tetragonal W₄Pt₅Cu [P4/mmm, No. 123] was studied in DFT (r2SCAN), where its Fermi-level DOS including spin-orbit effects equals 0.57 per eV per atom and its binding energy per atom relative to free atoms (SOC included) equals 6.19 eV per atom.